DFT results

## C24H44Cu2O10 (P-1)
r²SCAN+rVV10 results
Pugh's ratio B/G: 1.73
longitudinal wave velocity: 3.25 km s⁻¹
shear-wave speed c_s: 1.86 km s⁻¹
mean acoustic wave velocity: 2.06 km s⁻¹
T_D: 295 K
lower limit of lattice thermal conductivity: 0.89 W m-1 K-1

## Pd3MnBa2As4 (P-4m2)
DFT (r2SCAN) results
remark: metallic, and in good metals electrons carry most of the heat
Pugh's ratio B/G: 2.11
longitudinal wave velocity: 4.14 km s⁻¹
shear-wave speed c_s: 2.24 km s⁻¹
mean acoustic wave velocity: 2.49 km s⁻¹
T_D: 268 K
lower limit of lattice thermal conductivity: 0.62 W m-1 K-1